First-principles data

## technetium heptoxide [Pbca]
r2SCAN+rVV10 results
nearest neighbours (Tc–O): 1.67 Å

## Cu₄KSb₂ [R3̄m]
DFT-r2SCAN results
nearest neighbours (Cu–Cu): 2.53 Å
nearest neighbours (Cu–Sb): 2.58 Å
nearest neighbours (K–Sb): 3.54 Å

## SrTh(BO3)2 [R-3]
DFT-r2SCAN results
nearest neighbours (B–O): 1.38 Å
nearest neighbours (Th–O): 2.33 Å
nearest neighbours (Sr–O): 2.55 Å

## AlCa₂Cu₇ [P4̄m2]
DFT-r2SCAN results
nearest neighbours (Cu–Cu): 2.40 Å
nearest neighbours (Cu–Al): 2.47 Å
nearest neighbours (Ca–Cu): 3.01 Å